Calculated properties

- Sr2RhGaN (space group P4/mmm, No. 123): GGA-PBEsol volume of the conventional unit cell 107.5 Å³, number of atoms in the cell 5
- MgScRhPt (space group P-42m, No. 111): r²SCAN volume of the conventional unit cell 256.4 Å³, number of formula units Z 4